First-principles data

When In2HfTe4 in P-3m1 is calculated with r²SCAN+rVV10, the shear modulus μ is 16 GPa and the elastic modulus is 40 GPa.
When Sc3IrPd2Sn3 in P-62m is calculated with DFT-r2SCAN, the shear modulus μ is 51.0 GPa, the elastic modulus is 134 GPa, the transverse contraction ratio is 0.31, the theoretical density is 8.56 g/cc, the bulk modulus B is 117 GPa and the A^U is 0.56.
When double perovskite Ba2NiMoO6 in Fm-3m is calculated with r²SCAN+U, the shear modulus μ is 76.7 GPa, the elastic modulus is 195 GPa, the transverse contraction ratio is 0.27, the theoretical density is 6.64 g/cc, the bulk modulus B is 144 GPa and the A^U is 0.25.
When C7H6BFO2 in P-1 is calculated with r²SCAN+rVV10, the shear modulus μ is 6.1 GPa, the elastic modulus is 15.7 GPa, the transverse contraction ratio is 0.29, the theoretical density is 1.59 g/cc, the bulk modulus B is 11.7 GPa and the A^U is 3.9.
When LuIrGe in Pnma is calculated with DFT-r2SCAN, the shear modulus μ is 76.7 GPa, the elastic modulus is 198 GPa, the transverse contraction ratio is 0.29, the theoretical density is 13.7 g/cc, the bulk modulus B is 155 GPa and the A^U is 0.25.
We ran DFT-r2SCAN on yttrium sulfate in R-3c and found that its shear modulus μ is 18.5 GPa, its elastic modulus is 49.4 GPa, its transverse contraction ratio is 0.33, its theoretical density is 2.66 g/cc, its bulk modulus B is 38.0 GPa and its A^U is 2.6. Experiment gives Y2(SO4)3 (phase not stated) a density of 2.612 g/cm³.
We ran DFT-r2SCAN on Nb6VW2 in C2/m and found that its shear modulus μ is 38.1 GPa, its elastic modulus is 107 GPa, its transverse contraction ratio is 0.41, its theoretical density is 10.6 g/cc, its bulk modulus B is 199 GPa and its A^U is 1.3.
We ran DFT-r2SCAN on Sr5Ni2Bi in I4/mcm and found that its shear modulus μ is 13.6 GPa, its elastic modulus is 35.2 GPa, its transverse contraction ratio is 0.29, its theoretical density is 4.78 g/cc, its bulk modulus B is 28.2 GPa and its A^U is 0.45.
We ran DFT-r2SCAN on TiTa2Fe8Al in P3m1 and found that its shear modulus μ is 94.0 GPa, its elastic modulus is 237 GPa, its transverse contraction ratio is 0.26, its theoretical density is 9.32 g/cc, its bulk modulus B is 163 GPa and its A^U is 0.16.
We ran DFT-r2SCAN on Ca2Pd4ZnSn3 in P-4m2 and found that its shear modulus μ is 11.5 GPa, its elastic modulus is 33.0 GPa, its transverse contraction ratio is 0.43, its theoretical density is 7.17 g/cc, its bulk modulus B is 80.2 GPa and its A^U is 1.7.
We ran DFT-r2SCAN on Hf5Co4Zn in P4/mmm and found that its shear modulus μ is 77.7 GPa, its elastic modulus is 198 GPa, its transverse contraction ratio is 0.27, its theoretical density is 12.2 g/cc, its bulk modulus B is 144 GPa and its A^U is 0.07.
When Ba2Fe3HP6O22 in P-1 is calculated with r²SCAN+U, the shear modulus μ is 40.9 GPa, the elastic modulus is 104 GPa, the transverse contraction ratio is 0.27, the theoretical density is 3.74 g/cc, the bulk modulus B is 69.5 GPa and the A^U is 0.93.
We ran DFT-r2SCAN on Lu3MgZrN5 in Cm and found that its shear modulus μ is 140 GPa and its elastic modulus is 335 GPa.
When Mg4HfAu5 in P4/mmm is calculated with DFT-r2SCAN, the shear modulus μ is 36.0 GPa, the elastic modulus is 96.3 GPa, the transverse contraction ratio is 0.34, the theoretical density is 11.7 g/cc, the bulk modulus B is 99.1 GPa and the A^U is 2.0.
We ran r²SCAN+rVV10 on Li7CaBi in P3m1 and found that its shear modulus μ is 11 GPa and its elastic modulus is 28 GPa.
We ran r²SCAN+U on MgMo2O5 in Cmcm and found that its shear modulus μ is 59.5 GPa, its elastic modulus is 160 GPa, its transverse contraction ratio is 0.34, its theoretical density is 4.89 g/cc, its bulk modulus B is 164 GPa and its A^U is 0.60.